Calculated properties

suredaite (PbSnS3), T = 600 K
functional: r²SCAN+rVV10
frequency at which the normalised accumulated lattice thermal conductivity reaches 50%: 32 1/cm
frequency at which the normalised accumulated lattice thermal conductivity reaches 90%: 131 1/cm